Simulation summary

1T-Cl2V was studied in r2SCAN+U+rVV10, where its principal component of the electric field gradient at the vanadium site equals -0.169 ×10²¹ V/m², its quadrupole asymmetry parameter for vanadium equals 0.50, its magnitude of CQ(V) equals 0.212 MHz, its maximum vanadium nuclear quadrupole resonance (NQR) frequency equals 0.044 MHz, its principal component of the electric field gradient at the chlorine site equals -2.04 ×10²¹ V/m² and its quadrupole asymmetry parameter for chlorine equals 0.26.

Within r2SCAN+U, monoclinic Bi2CuO6Pd (P21/c) is found to have a principal component of the electric field gradient at the bismuth site of -16.5 ×10²¹ V/m², a quadrupole asymmetry parameter for bismuth of 0.90, a magnitude of CQ(Bi) of 168 MHz, a maximum bismuth nuclear quadrupole resonance (NQR) frequency of 26.0 MHz, a principal component of the electric field gradient at the copper site of -15.4 ×10²¹ V/m² and a quadrupole asymmetry parameter for copper of 0.13.